Simulation summary

With r2SCAN, we obtain for Ni2RhSc6 (Immm) an ε2^inter(3 eV) of 13 and an ε2^inter(5 eV) of 6.8. Calculations on CLu2Os2Si2 (C2/m) with r2SCAN yield an ε2^inter(0.5 eV) of 9.9, an ε2^inter(0.75 eV) of 17, an ε2^inter(1 eV) of 15, an ε2^inter(1.25 eV) of 21, an ε2^inter(1.5 eV) of 22 and an ε2^inter(2 eV) of 15. With r2SCAN, we obtain for BaPd4F12 (Im-3m) an ε2^inter(3 eV) of 1.0 and an ε2^inter(5 eV) of 0.80. Calculations on CuGa2Zr6 (P-62m) with r2SCAN yield an ε2^inter(0.5 eV) of 49, an ε2^inter(0.75 eV) of 34, an ε2^inter(1 eV) of 19, an ε2^inter(1.25 eV) of 19, an ε2^inter(1.5 eV) of 27 and an ε2^inter(2 eV) of 22. With r2SCAN, we obtain for CaMg4Ag2 (Cmmm) an ε2^inter(3 eV) of 4.3 and an ε2^inter(5 eV) of 1.7. With r2SCAN, we obtain for Ag4AlCa2Zn3 (P-4m2) an ε2^inter(3 eV) of 2.9 and an ε2^inter(5 eV) of 4.1. Calculations on BiSe5Y5 (C2/m) with r2SCAN+rVV10 yield an ε2^inter(0.5 eV) of 13, an ε2^inter(0.75 eV) of 6.1, an ε2^inter(1 eV) of 3.8, an ε2^inter(1.25 eV) of 2.0, an ε2^inter(1.5 eV) of 1.1 and an ε2^inter(2 eV) of 0.95. Calculations on Al3Hf2Mg (P6_3/mmc) with r2SCAN yield an ε2^inter(3 eV) of 17 and an ε2^inter(5 eV) of 10. Calculations on CaPd2Sn (P6_3/mmc) with r2SCAN yield an ε2^inter(3 eV) of 6.0 and an ε2^inter(5 eV) of 6.8. Calculations on Sc2NiSi3 (Fmmm) with r2SCAN yield an ε2^inter(3 eV) of 14 and an ε2^inter(5 eV) of 11. With r2SCAN, we obtain for LiSi3Sr2 (Fddd) an ε2^inter(3 eV) of 13 and an ε2^inter(5 eV) of 7.1. With r2SCAN+rVV10, we obtain for Ba2GaNPt (P2_1/m) an ε2^inter(0.5 eV) of 14, an ε2^inter(0.75 eV) of 9.2, an ε2^inter(1 eV) of 7.8, an ε2^inter(1.25 eV) of 6.6, an ε2^inter(1.5 eV) of 5.2 and an ε2^inter(2 eV) of 5.3. Calculations on Al2HfPd4Y (P-6m2) with r2SCAN yield an ε2^inter(3 eV) of 13 and an ε2^inter(5 eV) of 6.9. Calculations on CGa2LaRu2 (P4/mmm) with r2SCAN yield an ε2^inter(0.5 eV) of 59, an ε2^inter(0.75 eV) of 35, an ε2^inter(1 eV) of 31, an ε2^inter(1.25 eV) of 32, an ε2^inter(1.5 eV) of 19 and an ε2^inter(2 eV) of 14. Calculations on Au5In2Pd5 (C2/m) with r2SCAN yield an ε2^inter(0.5 eV) of 54, an ε2^inter(0.75 eV) of 41, an ε2^inter(1 eV) of 34, an ε2^inter(1.25 eV) of 23, an ε2^inter(1.5 eV) of 18 and an ε2^inter(2 eV) of 14. Calculations on Ag2MgZn10 (Fmmm) with r2SCAN yield an ε2^inter(0.5 eV) of 123, an ε2^inter(0.75 eV) of 108, an ε2^inter(1 eV) of 71, an ε2^inter(1.25 eV) of 52, an ε2^inter(1.5 eV) of 43 and an ε2^inter(2 eV) of 23. Calculations on BaCu5In2 (Immm) with r2SCAN yield an ε2^inter(0.5 eV) of 75, an ε2^inter(0.75 eV) of 59, an ε2^inter(1 eV) of 41, an ε2^inter(1.25 eV) of 33, an ε2^inter(1.5 eV) of 25 and an ε2^inter(2 eV) of 12. With r2SCAN+U, we obtain for Nb2O9Sr3Ti (P-3m1) an ε2^inter(3 eV) of 0.66 and an ε2^inter(5 eV) of 3.4. With r2SCAN, we obtain for MnTa4W3 (P4/mmm) an ε2^inter(0.5 eV) of 50, an ε2^inter(0.75 eV) of 29, an ε2^inter(1 eV) of 33, an ε2^inter(1.25 eV) of 35, an ε2^inter(1.5 eV) of 24 and an ε2^inter(2 eV) of 18. With r2SCAN, we obtain for AlCa2Ni4P3 (P-4m2) an ε2^inter(0.5 eV) of 42, an ε2^inter(0.75 eV) of 29, an ε2^inter(1 eV) of 22, an ε2^inter(1.25 eV) of 18, an ε2^inter(1.5 eV) of 14 and an ε2^inter(2 eV) of 10. With r2SCAN, we obtain for Ga9Ir2Sr (P6/mmm) an ε2^inter(0.5 eV) of 10, an ε2^inter(0.75 eV) of 10, an ε2^inter(1 eV) of 13, an ε2^inter(1.25 eV) of 19, an ε2^inter(1.5 eV) of 27 and an ε2^inter(2 eV) of 38. Calculations on AsCuNiS2 (Cmc2_1) with r2SCAN yield an ε2^inter(3 eV) of 11 and an ε2^inter(5 eV) of 3.7. With r2SCAN, we obtain for Al2AuCaGa (I4mm) an ε2^inter(3 eV) of 15 and an ε2^inter(5 eV) of 5.2. With r2SCAN, we obtain for CaGaRu (P4/nmm) an ε2^inter(3 eV) of 12 and an ε2^inter(5 eV) of 5.8.